Simulation summary

r2SCAN+D4 predicts that the (001) surface of SiAsS [P-1] has a surface energy γ of 0.12 J/m2. r2SCAN predicts that a (2 1 0)-oriented surface of orthorhombic ErPtZn [Pnma, no. 62] (Pt termination above Er) has a surface energy γ of 1.20 J/m2. r2SCAN+rVV10 gives a (1 0 0)-oriented surface of tetragonal BaAg4Te3 [P4/mmm, no. 123] a surface energy γ of 0.46 J/m2. r2SCAN gives a (1 0 0)-oriented surface of cubic SrLaRh4 [F-43m, no. 216] (a half-occupied layer of Sr termination above 2 Rh) a surface energy γ of 1.49 J/m2. r2SCAN predicts that a (0 1 0)-oriented surface of orthorhombic VFeAs2 [Pmc2_1, no. 26] has a surface energy γ of 1.10 J/m2. r2SCAN gives the (20-21) surface of AgCuGa2O4 [P-6m2] (remark: may be polar) a surface energy γ of 1.07 J/m2. PBEsol predicts that the (100) surface of NaAlSi [P4/nmm] (6.2 Å film) has a surface energy γ of 0.76 J/m2. r2SCAN+rVV10 gives a (1 0 -1)-oriented surface of triclinic C13H7NF4 [P-1, no. 2] a surface energy γ of 0.13 J/m2. r2SCAN+rVV10 predicts that a (1 0 0)-oriented surface of orthorhombic Ga3GeSbAs2 [Imm2, no. 44] has a surface energy γ of 0.86 J/m2. r2SCAN+D4 gives a (11-20)-oriented surface of rhombohedral GeAs2Te4 [R3m, no. 160] (remark: perhaps lowered by a distortion) a surface energy γ of 0.44 J/m2. r2SCAN+D4 predicts that the (112) surface of Hg2Se [Cmcm] (remark: perhaps lowered by a distortion) has a surface energy γ of 0.31 J/m2. r2SCAN predicts that the (001) surface of YCo2Ge2 [I4/mmm] (ending in half a plane of Y over Ge) has a surface energy γ of 1.51 J/m2. r2SCAN+rVV10 gives a (1 1 -2)-oriented surface of monoclinic Y6Bi2SbTe3 [C2/m, no. 12] (Y6Bi2SbTe3 termination above Y6Bi2SbTe3) a surface energy γ of 0.62 J/m2. r2SCAN gives a (1 1 4)-oriented surface of tetragonal Cu12Al3Si [P4/mmm, no. 123] a surface energy γ of 1.42 J/m2. LDA predicts that a (1 0 0)-oriented surface of orthorhombic PuAl4 [Imma, no. 74] (thickness t = 8.8 Å) (remark: not the ground state; doubtful: it includes the strain energy of another functional's geometry) has a surface energy γ of 1.43 J/m2. r2SCAN gives a (2 1 0)-oriented surface of cubic lithium bismuthide [Fm-3m, no. 225] (remark: perhaps lowered by a distortion) a surface energy γ of 0.59 J/m2. PBEsol predicts that a (20-21)-oriented surface of hexagonal MgMo3N4 [P6_3mc, no. 186] has a surface energy γ of 2.17 J/m2. r2SCAN predicts that a (0 0 1)-oriented surface of tetragonal Ba8AgTa7O16N8 [P4mm, no. 99] has a surface energy γ of 1.01 J/m2. r2SCAN+rVV10 predicts that a (0 0 1)-oriented surface of tetragonal Sr2Sc2Sn2O [I4/mmm, no. 139] has a surface energy γ of 0.49 J/m2. r2SCAN predicts that the (100) surface of Ta8Pt [I4/mmm] (9.6 Å film) has a surface energy γ of 3.34 J/m2. r2SCAN gives a (0001)-oriented surface of TiP-type zirconium monoarsenide (a half-occupied layer of As termination above Zr) a surface energy γ of 1.85 J/m2. r2SCAN predicts that a (2 0 -1)-oriented surface of monoclinic Fe7Ni3 [C2/m, no. 12] has a surface energy γ of 2.41 J/m2. r2SCAN predicts that a (2 1 3)-oriented surface of AgTiO2F perovskite (remark: perhaps lowered by a distortion) has a surface energy γ of 0.57 J/m2. r2SCAN predicts that a (1 0 0)-oriented surface of tetragonal Tc8Co [I4/mmm, no. 139] (remark: perhaps lowered by a distortion) has a surface energy γ of 2.32 J/m2. WC predicts that a (1 0 1)-oriented surface of tetragonal Hf5Ru4Ni [P4/mmm, no. 123] (thickness t = 12.5 Å) (remark: doubtful: it includes the strain energy of another functional's geometry) has a surface energy γ of 3.00 J/m2. r2SCAN predicts that a (1 5 1)-oriented surface of orthorhombic PtZn4 [Cmcm, no. 63] has a surface energy γ of 0.97 J/m2. r2SCAN+rVV10 gives a (0001)-oriented surface of rhombohedral MgAl2Se4 [R-3m, no. 166] (Se termination above Al) a surface energy γ of 0.12 J/m2. MEAM (force field) predicts that a (11-20)-oriented surface of rhombohedral MoPd3 [R-3m, no. 166] (thickness t = 11.0 Å) has a surface energy γ of 1.96 J/m2. r2SCAN gives a (1 1 0)-oriented surface of orthorhombic HoAu [Cmcm, no. 63] a surface energy γ of 1.19 J/m2. r2SCAN gives a (1 0 0)-oriented surface of orthorhombic dinickel germanide (NM calculation) a surface energy γ of 1.37 J/m2. LDA predicts that a (1 0 1)-oriented surface of tetragonal Ti5ZnSb2 [I4/mcm, no. 140] (thickness t = 11.4 Å) (remark: doubtful: it includes the strain energy of another functional's geometry) has a surface energy γ of 1.97 J/m2. LDA predicts that a (1 0 0)-oriented surface of monoclinic Ba2GaSnAs [P2_1/m, no. 11] (thickness t = 22.6 Å) (remark: doubtful: it includes the strain energy of another functional's geometry) has a surface energy γ of 0.43 J/m2.